Task: estimate the r2SCAN result for Ti12ZnGa3 in P4/mmm.
Answer: plasma frequency 2.60 eV, rms Fermi velocity 2.12 ×10⁵ m/s, resistivity times mean free path 16.6 ×10⁻¹⁶ Ω m², lowest plasma frequency 2.47 eV, highest plasma frequency 2.82 eV and resistivity times mean free path along best axis 14.4 ×10⁻¹⁶ Ω m²

Q: What does r2SCAN give for Ca<sub>2</sub>MnIr<sub>3</sub>Ga<sub>4</sub> in P-4m2?
A: The plasma frequency is 3.03 eV, the rms Fermi velocity is 3.75 ×10⁵ m/s, the resistivity times mean free path is 21.3 ×10⁻¹⁶ Ω m², the lowest plasma frequency is 2.00 eV, the highest plasma frequency is 3.43 eV and the resistivity times mean free path along best axis is 17.0 ×10⁻¹⁶ Ω m².

Q: What does r2SCAN give for ZrCuSn in P63/mmc?
A: The plasma frequency is 3.28 eV, the rms Fermi velocity is 4.79 ×10⁵ m/s, the resistivity times mean free path is 22.9 ×10⁻¹⁶ Ω m², the lowest plasma frequency is 2.23 eV, the highest plasma frequency is 4.74 eV and the resistivity times mean free path along best axis is 11.7 ×10⁻¹⁶ Ω m².

Q: What does r2SCAN give for TiPt5Al in P4/mmm?
A: The plasma frequency is 4.02 eV, the rms Fermi velocity is 5.31 ×10⁵ m/s, the resistivity times mean free path is 18.6 ×10⁻¹⁶ Ω m², the lowest plasma frequency is 2.65 eV, the highest plasma frequency is 4.56 eV and the resistivity times mean free path along best axis is 14.9 ×10⁻¹⁶ Ω m².

Q: What does r2SCAN give for Y<sub>2</sub>Pt<sub>4</sub>Ga<sub>3</sub>Sn in P-4m2?
A: The plasma frequency is 4.31 eV, the rms Fermi velocity is 6.36 ×10⁵ m/s, the resistivity times mean free path is 17.2 ×10⁻¹⁶ Ω m², the lowest plasma frequency is 3.52 eV, the highest plasma frequency is 4.65 eV and the resistivity times mean free path along best axis is 14.3 ×10⁻¹⁶ Ω m².

Q: What does r2SCAN give for AgAuO<sub>2</sub> in I4<sub>1</sub>22?
A: The plasma frequency is 0.81 eV, the rms Fermi velocity is 1.73 ×10⁵ m/s, the resistivity times mean free path is 146 ×10⁻¹⁶ Ω m², the lowest plasma frequency is 0.74 eV, the highest plasma frequency is 0.84 eV and the resistivity times mean free path along best axis is 146 ×10⁻¹⁶ Ω m².

Task: estimate the r2SCAN result for Ca<sub>3</sub>Cu<sub>3</sub>Ga<sub>8</sub> in Immm.
Answer: plasma frequency 4.27 eV, rms Fermi velocity 7.20 ×10⁵ m/s, resistivity times mean free path 19.8 ×10⁻¹⁶ Ω m², lowest plasma frequency 3.90 eV, highest plasma frequency 4.52 eV and resistivity times mean free path along best axis 17.4 ×10⁻¹⁶ Ω m²

Task: estimate the r2SCAN result for Sc3PtSn3 in C2/m.
Answer: plasma frequency 2.31 eV, rms Fermi velocity 2.91 ×10⁵ m/s, resistivity times mean free path 29.6 ×10⁻¹⁶ Ω m², lowest plasma frequency 1.76 eV, highest plasma frequency 2.66 eV and resistivity times mean free path along best axis 22.6 ×10⁻¹⁶ Ω m²